Task: estimate the r2SCAN result for Zr5CuPb3 [P63/mcm].
Answer: electric field gradient (EFG) Vzz at copper nuclei 1.23 ×10²¹ V/m², ηQ(Cu) 0.00, Cu quadrupolar coupling magnitude 6.52 MHz, highest NQR transition frequency for Cu 3.26 MHz, electric field gradient (EFG) Vzz at lead nuclei 18.4 ×10²¹ V/m² and ηQ(Pb) 0.86

Task: estimate the r2SCAN result for Y₂Ta₃Si₄ [No. 14].
Answer: 4d orbital population per Y atom (occupied states) 2.4, occupied Y 4d band center relative to the Fermi level -2.46 eV, 5d orbital population per Ta atom (occupied states) 4.2, occupied Ta 5d band center relative to the Fermi level -2.30 eV, 3p orbital population per Si atom (occupied states) 2.9 and occupied Si 3p band center relative to the Fermi level -3.27 eV

Task: estimate the r2SCAN result for a pair made of a Zn atom occupying a Sn lattice site and a Sb atom occupying a Sn lattice site in rutile stannic oxide.
Answer: lowest energy found at a separation of 4.76 Å relative to the nearest-neighbor pair (charge state -1) 0.42 eV

Task: estimate the PBEsol+SOC result for Ga3Al3P4Sb2 [P3m1].
Answer: calculated band gap 0.0 eV